Simulation summary

Q: What does r2SCAN give for the (010) surface of VMnSn2Sb2 (F222, #22) (remark: on the Sn side of (010), next to Mn and V)?
A: The energy of dissociatively adsorbed H2 with adjacent fragments, using the r²SCAN functional is -0.36 eV.